formula  symmetry  system  theory  remark  result
trigonal Ba$_3$CoSn$_2$O$_9$  P-3m1  -  r2SCAN+U  -  ab-plane hole mass 1.9 m0; hole effective mass along the c axis 2.5 m0
monoclinic MgCd$_2$WO$_6$  P2$_1$/c  -  r2SCAN shifted to the HSE06 gap  -  refractive index (589 nm, 59° from c) 2.27; n$_b$(589 nm) 2.29; refractive index n at 25° from [100] (λ = 589 nm) 2.32
orthorhombic GaAlO$_3$  Pna2$_1$  -  r²SCAN  -  maximum longitudinal piezoelectric coefficient e$_{33}$* 1.03 C/m²; maximum longitudinal piezoelectric strain constant 4.8 pC/N; largest shear piezoelectric strain coefficient 7.4 pC/N; absolute value of the hydrostatic piezoelectric charge coefficient 0.6 pC/N; maximum longitudinal piezoelectric voltage coefficient 35.4 mV m/N; largest squared thickness coupling factor 2.5 %
tetragonal Ca$_4$AgSn$_3$  P4/mmm  -  r²SCAN  -  atomic volume 27.4 A^3/atom
cubic Fr$_2$AgScBr$_6$  Fm-3m  -  r2SCAN+rVV10  -  B/G ratio 2.37; longitudinal sound velocity 2.91 km/s; sound velocity v$_T$ (shear mode) 1.52 km/s; average acoustic velocity 1.70 km/s; T$_D$ 158 K; minimal lattice thermal conductivity (k$_{min}$) 0.32 W/(m K)
KLaSiSe4  P21  at 600 K  r2SCAN+rVV10  -  lattice thermal conductivity along the a axis 0.48 W/(m K); lattice thermal conductivity κ$_l$ in the b direction 0.46 W/(m K); κ$_{ph}$ ∥ c 0.30 W/(m K)
Sr2PtIrO6  C2/m  (110) surface, ending in half a plane of Pt over O, from the bulk band edges  HSE  -  E$_{vac}$ − E$_{VBM}$ 4.41 eV
trigonal SrCa$_2$(CO$_3$)$_3$  P31c  -  derived from diffusion Monte Carlo on cohesion (with LDA's fixed nodes) and from the RPA on formation and cohesion (on r2SCAN's orbitals)  -  cohesive energy missed by the RPA 0.30 eV/atom
Zn2AsBr  I-42d  -  vdW-DF-C09  -  effective mass of electrons 0.11 m0
BaSO3  Pm  -  r²SCAN  -  ion-clamped dielectric constant 2.94; ionic contribution to the dielectric constant 5.54; index of refraction 1.71; n$_{max}$ − n$_{min}$ 0.040; reflectance R (hν < E$_g$) 0.069; electronic polarizability α$_e$ 7.82 Å³ per formula unit
PbCdSn2Se4  P2/m  +1.6% biaxial strain in the (001) plane  r²SCAN  without LO-TO splitting  top zone-centre optical mode 151 1/cm
ScGaO3  P63/mmc  -  HSE06, on the structure from r2SCAN, of the electrons alone, at long wavelengths  -  HSE06 birefringence 0.042; HSE06 refractive index 1.957
SrSbF7  P-1  -  r²SCAN  -  effective mass of electrons at an angle of 8° to [01−1] 0.85 m0; effective mass of electrons at an angle of 10° to [1−1−1] 0.96 m0; effective mass of electrons at an angle of 30° to [111] 1.1 m0
trigonal HfPt$_4$Se$_9$Te  P3m1  -  r²SCAN  -  density of states within about 0.4 eV of the Fermi energy 0.205 states/eV per atom
hexagonal Ta$_4$Ni$_3$  P6/mmm  -  GGA-PBEsol  -  atomic volume 14.3 A^3/atom
amorphous Si$_{29}$Al$_{11.3}$O$_{29.3}$N$_{30.5}$  -  -  r2SCAN+rVV10  a learned potential made the glass  amorphous limit of thermal conductivity (Cahill–Pohl) at 300 K 1.5 W/(m K); Cahill-Pohl minimum thermal conductivity at high temperature 2.0 W/(m K); longitudinal sound velocity 8.64 km/s; shear wave speed 4.98 km/s